When ZnBaO2 (#152) is calculated with a thermal average over PBEsol's bands (fitted to HSE06's), the conduction-band conductivity mass m*σ based on HSE06 band energies is 0.405 mₑ.